Simulation summary

Crystal, Symmetry, Functional, Result
TaNbAsP, "Cm, #8", PBEsol, unit cell volume 260.7 Å³; number of formula units Z 4; volume per atom 16.29 Å³
MgAu2PbSn2 intermetallic, "R3m, #160", MACE-MPA-0 (machine-learned potential), cell volume (hexagonal axes) 460.3 Å³; number of atoms in the cell 18; volume per atom 25.57 Å³
Mo, "Fddd, #70", r2SCAN+SOC, conventional cell volume (8 atoms) 127.3 Å³
sodium potassium nickel fluoride (NaKNiF4), "I4mm, #107", PBEsol, cell volume (14 atoms) 193.6 Å³; volume per atom 13.83 Å³
BaCuBiSb, P4/nmm, r2SCAN+rVV10, volume of the conventional unit cell 236.4 Å³; number of atoms in the cell 8
Cr23C6-type Fe23B6, Fm-3m, r2SCAN, unit cell volume 1213 Å³; number of formula units Z 4
Hf4TiCN4, "R3m, #160", SevenNet-l3i5 (machine-learned potential), "conventional cell volume (hexagonal axes, Z = 3) 344.8 Å³; volume per atom 11.49 Å³"
barium gold antimonide (BaAu2Sb2), "P21/m, #11", r2SCAN+rVV10, unit cell volume 262.7 Å³; number of formula units Z 2; volume per atom 26.27 Å³
SiO2, C2/m, MACE-MPA-0 (machine-learned potential), unit cell volume (Z = 8) 224.2 Å³
InAl2P2As, "P3m1, #156", LDA, conventional cell volume 133.7 Å³; number of formula units Z 1
orthorhombic SnS, "Pnma, #62", PBE, volume of the conventional unit cell 204.3 Å³; number of formula units Z 4
HfVW2, F-43m, PET-OMAD-S (machine-learned potential), conventional cell volume (Z = 4) 256.7 Å³
cesium tin antimonide (CsSnSb), "P63mc, #186", MACE-MPA-0 (machine-learned potential), unit cell volume (6 atoms) 250.1 Å³
NiInSn intermetallic, "I4/mmm, #139", vdW-DF3-opt1, cell volume V 230.6 Å³; number of atoms in the cell 12
HfPdAgAl, F-43m, r2SCAN, unit cell volume (16 atoms) 270.4 Å³; volume per atom 16.90 Å³
Zr5Mo intermetallic, "C2/m, #12", PBEsol, volume of the conventional unit cell (Z = 2) 250.1 Å³
HgCuC2O6, "R-3, #148", MACE-MPA-0 (machine-learned potential), unit cell volume (hexagonal axes) 334.6 Å³; number of atoms in the cell 30
barium vanadium manganese oxide (Ba3VMnO8), "R3m, #160", SevenNet-0 (machine-learned potential), "volume of the unit cell (hexagonal axes, 39 atoms) 645.4 Å³"
CsKFeGeTe4, I222, PBE0-1/3, cell volume V (16 atoms) 573.5 Å³; volume per atom 35.85 Å³
BaAgZn6 intermetallic, "P4/mmm, #123", PET-OMat-S (machine-learned potential), unit cell volume 170.5 Å³; number of formula units Z 1
Al2AsSb, "R3m, #160", LDA, unit cell volume (hexagonal axes) 303.5 Å³; number of atoms in the cell 12
NbWMo2 intermetallic, "P2/m, #10", LDA, unit cell volume 62.72 Å³; number of atoms in the cell 4
Nb, Im-3m, vdW-DF3-opt2, volume of the unit cell (2 atoms) 35.54 Å³
bismuth nickel oxide (Bi2NiO4), "P42/mbc, #135", r2SCAN, conventional cell volume (Z = 4) 440.7 Å³; volume per atom 15.74 Å³
yttrium vanadium oxide (Y3VO6), "Cmc21, #36", HSE06, cell volume 533.6 Å³; number of atoms in the cell 40
DyBr2Cl, "C2/m, #12", optB86b-vdW, unit cell volume 528.3 Å³; number of atoms in the cell 16; volume per atom 33.02 Å³
aluminum hafnium tantalum oxide (AlHf2TaO8), "I-4, #82", PBEsol, volume of the unit cell (Z = 2) 248.2 Å³; volume per atom 10.34 Å³
cubic perovskite LaGaO3, -, rSCAN, unit cell volume 59.19 Å³; number of formula units Z 1
molybdenum gallium silicide (Mo2Ga3Si), "Fdd2, #43", PBEsol, unit-cell volume 803.4 Å³; number of atoms in the cell 48; volume per atom 16.74 Å³
PrAgAl3 intermetallic, "I4mm, #107", PET-OMat-S (machine-learned potential), volume of the unit cell 208.4 Å³; number of formula units Z 2
Sc2HfGa5 intermetallic, "I4mm, #107", r2SCAN, volume of the conventional unit cell 285.9 Å³; number of formula units Z 2
cesium calcium chromium fluoride (CsCaCrF6), "Imma, #74", r2SCAN+U, volume of the unit cell 624.2 Å³; number of formula units Z 4